Simulation summary

r²SCAN gives SrNi5In (R-3m) an energy above the hull (EAH) of 92 meV per atom, an E_coh of 3.99 eV per atom, a DOS at the Fermi level of 0.57 per eV per atom, a bare Sommerfeld coefficient of 9.45 mJ/(mol K²) and a mass per unit volume of 7.91 g/cm^3. r²SCAN gives Ba2ZrTaS6 (P21/c) an energy above the hull (EAH) of 38 meV per atom, an E_coh of 5.46 eV per atom, a DOS at the Fermi level of 0.22 per eV per atom, a bare Sommerfeld coefficient of 5.2 mJ/(mol K²), a mass per unit volume of 5.11 g/cm^3 and an energy of formation including the spin-orbit interaction of -1.918 eV per atom.